Simulation summary

Calculations on RhNdGe3 [I4mm] with linear response in r2SCAN yield a r2SCAN electron-phonon coupling strength of 0.42.
Calculations on Sn3Th5B [P6_3/mcm] with linear response in r2SCAN yield a r2SCAN electron-phonon coupling strength of 0.57.